{"compound": "ZnCo₃S₄", "space_group": "P3m1, #156", "method": "HSE06 hybrid DFT", "calculated min. direct gap [eV]": 2.95}